{"formula": "Cd2 P4 Si1 Sn1", "sg": "No. 82", "case": "In(Cd) center, 2a site (0, 0, 0), most favorable growth conditions for the defect", "xc": "r2SCAN with HSE06 band edges", "defect formation energy at mid-gap [eV]": 0.12}
{"formula": "Hg1 In4 P4 S1", "sg": "No. 160", "case": "N(S) center, growth conditions giving the lowest defect formation energy", "xc": "r2SCAN+rVV10 with HSE06 band edges", "defect formation energy at mid-gap [eV]": 3.12}
{"formula": "Li2 O2 Pd1", "sg": "No. 71", "case": "V(O) center, growth conditions giving the lowest defect formation energy", "xc": "r2SCAN with HSE06 band edges", "remark": "further charges may be stable", "defect formation energy at mid-gap [eV]": 1.77}
{"formula": "HP2-SiS2", "case": "P(S) center, 4e site at (0.41, 0.14, 0.58), most favorable growth conditions for the defect", "xc": "r2SCAN with HSE06 band edges", "defect formation energy at mid-gap [eV]": 1.20}
{"formula": "N2 O1 Zr2", "sg": "No. 1", "case": "V(O) center, 1a site (0.52, 0.06, 0.84), most favorable growth conditions for the defect", "xc": "r2SCAN with HSE06 band edges", "remark": "further charges may be stable", "defect formation energy at mid-gap [eV]": 1.40}
{"formula": "Ba1 Dy2 O5 Pd1", "sg": "No. 127", "case": "Pd(Ba) center, growth conditions giving the lowest defect formation energy", "xc": "r2SCAN with HSE06 band edges", "defect formation energy at mid-gap [eV]": 2.14}
{"formula": "Ag2Al2TeS3", "sg": "C2", "case": "F on S's site, site 4c at 0.25 0.29 0.7, in the growth that favours it most", "xc": "r2SCAN with HSE06 band edges", "defect formation energy at mid-gap [eV]": 1.30}
{"formula": "Ba2 Si1", "sg": "No. 62", "case": "Li(i) center, growth conditions giving the lowest defect formation energy", "xc": "r2SCAN with HSE06 band edges", "defect formation energy at mid-gap [eV]": 0.43}
{"formula": "monoclinic AgSbS2", "sg": "No. 15", "case": "V(Sb) center, growth conditions giving the lowest defect formation energy", "xc": "r2SCAN with HSE06 band edges", "remark": "further charges may be stable", "defect formation energy at mid-gap [eV]": 0.94}
{"formula": "cuprite (Cu2O)", "case": "V(Cu) center, growth conditions giving the lowest defect formation energy", "xc": "r2SCAN with HSE06 band edges", "defect formation energy at mid-gap [eV]": 0.52}
{"formula": "monoclinic LaTaO4", "case": "V(Ta) center, growth conditions giving the lowest defect formation energy", "xc": "r2SCAN with HSE06 band edges", "remark": "further charges may be stable", "defect formation energy at mid-gap [eV]": 4.06}
{"formula": "defect chalcopyrite ZnGa2Te4", "case": "Ga(i) center, growth conditions giving the lowest defect formation energy", "xc": "r2SCAN+rVV10 with HSE06 band edges", "defect formation energy at mid-gap [eV]": 1.99}
{"formula": "F6 Hf1 Li2", "sg": "No. 162", "case": "Li(i) center, growth conditions giving the lowest defect formation energy", "xc": "r2SCAN with HSE06 band edges", "defect formation energy at mid-gap [eV]": -1.69}
{"formula": "Cu2 Mo1 S4", "sg": "No. 111", "case": "Nb(Mo) center, growth conditions giving the lowest defect formation energy", "xc": "r2SCAN+rVV10 with HSE06 band edges", "defect formation energy at mid-gap [eV]": 0.42}
{"formula": "anhydrite (CaSO4)", "sg": "No. 63", "case": "Li(Ca) center, growth conditions giving the lowest defect formation energy", "xc": "r2SCAN with HSE06 band edges", "remark": "further charges may be stable", "defect formation energy at mid-gap [eV]": -0.77}